First-principles data

At the DFT-r2SCAN level, Ag2In2SeS3 (space group C2, monoclinic) shows a cell volume (16 atoms) of 406.6 Å³.

According to OFR2, SrCa2Al (space group P4/mmm, tetragonal) has a cell volume (Z = 1) of 143.2 Å³.

At the rSCAN level, Nb4AlSiC2 (space group P-6m2) shows a unit-cell volume of 113.4 Å³ and a number of formula units Z of 1.

According to MS-B86bl, YInF6 (space group Fm-3m, cubic) has a volume of the unit cell (32 atoms) of 630.6 Å³.

According to r2SCAN+rVV10, orthorhombic tin(II) sulfide (space group Pnma, orthorhombic) has a cell volume V of 196.5 Å³ and a number of formula units Z of 4.

According to r2SCAN+rVV10, Cd5Se4S (space group R3m, rhombohedral) has a unit cell volume (hexagonal axes) of 830.7 Å³ and a number of formula units Z of 3.

At the PET-OMAD-S (machine-learned potential) level, Ta8Hg (space group I4/mmm, tetragonal) shows a unit-cell volume (Z = 2) of 321.5 Å³.

According to DFT-PBEsol, VGeO4 (space group I41md, tetragonal) has a conventional cell volume (Z = 4) of 230.4 Å³.

At the optB88-vdW level, zirconium triiodide (ZrI3) (space group Pmmn, orthorhombic) shows a volume of the unit cell of 607.5 Å³ and a number of atoms in the cell of 16.

According to DFT-PBEsol, Ge2N2O (space group Cc, monoclinic) has a conventional cell volume of 266.2 Å³, a number of formula units Z of 4 and a volume per atom of 13.31 Å³.

At the DFT-r2SCAN level, Co2GaB (space group Amm2, orthorhombic) shows a cell volume V (16 atoms) of 158.6 Å³.

According to DFT (LDA), rock-salt ZrN (space group Fm-3m) has a volume of the conventional unit cell of 92.46 Å³, a number of atoms in the cell of 8 and a volume per atom of 11.56 Å³.

According to r2SCAN+rVV10, Cu2HgSiSe3S (space group Cm, monoclinic) has a cell volume V of 341.3 Å³ and a number of atoms in the cell of 16.

According to DFT-r2SCAN, NbHS2 (space group P63/mmc, hexagonal) has a cell volume of 128.9 Å³ and a number of formula units Z of 2.

At the PET-MAD-S 1.6 (machine-learned potential) level, TaNb2CN2 (space group Immm, orthorhombic) shows a cell volume V of 132.5 Å³ and a number of atoms in the cell of 12.

According to DFT-r2SCAN, Zn4SSePo2 (space group I-42m, tetragonal) has a unit cell volume (16 atoms) of 415.7 Å³ and a volume per atom of 25.98 Å³.

According to DFT-r2SCAN, BiAl2SbO6 (space group P4/m, tetragonal) has a volume of the conventional unit cell (Z = 4) of 501.2 Å³.

At the DFT-r2SCAN level, Ca2Mn2O5 (space group Pbam, orthorhombic) shows a unit cell volume of 203.2 Å³ and a number of atoms in the cell of 18.

According to PBEsol+D3(BJ)-ATM, vacancy-ordered double perovskite cesium hafnium bromide has a volume of the unit cell (36 atoms) of 1158 Å³.

At the DFT-PBE level, Al4P2AsSb (space group P-42m) shows a unit cell volume of 189.2 Å³ and a number of formula units Z of 1.

At the optB88-vdW level, Ag3Na5O4 (space group I4/mmm) shows a unit cell volume (Z = 2) of 384.5 Å³.

At the DFT-PBE level, YNb3O6 (space group P6322, hexagonal) shows a unit cell volume (Z = 2) of 258.8 Å³ and a volume per atom of 12.94 Å³.

According to HSE06+D3, Li2H6SO3 (space group Amm2, orthorhombic) has a unit cell volume of 214.3 Å³ and a number of atoms in the cell of 24.

According to PET-OMat-S (machine-learned potential), Ge7Sn (space group Cm, monoclinic) has a unit cell volume (16 atoms) of 407.6 Å³.

According to PET-OMat-S (machine-learned potential), YCrPd6 (space group P4/mmm, tetragonal) (remark: not the ground state) has a volume of the conventional unit cell of 129.8 Å³ and a number of formula units Z of 1.

At the MACE-MPA-0 (machine-learned potential) level, Sn2Ge3CSi4 (space group Cm, monoclinic) shows a unit cell volume (20 atoms) of 425.6 Å³ and a volume per atom of 21.28 Å³.

At the DFT (LDA) level, In2SeS (space group P-6m2, hexagonal) shows a volume of the conventional unit cell (8 atoms) of 210.4 Å³.

At the GFN1-xTB (tight binding) level, In4P3As (space group P3m1, trigonal) shows a cell volume (8 atoms) of 215.7 Å³ and a volume per atom of 26.96 Å³.

At the PET-OMAD-S (machine-learned potential) level, Ge2Si (space group Imm2) shows a volume of the unit cell of 260.4 Å³ and a number of formula units Z of 4.

At the DFT-PBEsol level, YPtGa3 (space group I-4m2) shows a unit-cell volume (10 atoms) of 177.6 Å³.

According to optB88-vdW, dimolybdenum carbide (Mo2C) (space group P-3m1, trigonal) has a conventional cell volume of 38.27 Å³ and a number of formula units Z of 1.

According to DFT-r2SCAN, Ti3Cu4Ge2 (space group P-62m) has a unit cell volume of 125.9 Å³ and a number of atoms in the cell of 9.